| Formula | Symmetry | Method | Result |
|---|---|---|---|
| Sc3TiCo8 | R3m | r2SCAN | site-resolved magnetic moment (Ti) -0.94 Bohr magnetons |
| Co$_{3}$FePt | P2$_{1}$/m | r2SCAN | site-resolved magnetic moment (Fe) 3.09 Bohr magnetons; site-resolved magnetic moment (Pt) 0.37 Bohr magnetons |
| CaMg$_{30}$MnO$_{32}$ | P4/mmm | r2SCAN+U | site-resolved magnetic moment (Mn) 4.20 Bohr magnetons |
| Br$_{6}$LiNa$_{2}$Np | R3 | r2SCAN+rVV10 | site-resolved magnetic moment (Np) 3.75 Bohr magnetons |
| CaCrB3O7 | Cmme | r2SCAN+U | site-resolved magnetic moment (Cr) 2.41 Bohr magnetons |
| C15 GdRh$_{2}$ | - | r2SCAN | site-resolved magnetic moment (Gd) 7.13 Bohr magnetons; site-resolved magnetic moment (Rh) -0.15 Bohr magnetons |
| AlInY$_{6}$ | P4/mmm | r2SCAN | site-resolved magnetic moment (In) -0.08 Bohr magnetons; site-resolved magnetic moment (Al) -0.07 Bohr magnetons |
| CoMnO$_{6}$W | P$\bar{3}$1c | r2SCAN+U | site-resolved magnetic moment (Co) 2.65 Bohr magnetons; site-resolved magnetic moment (Mn) -2.56 Bohr magnetons |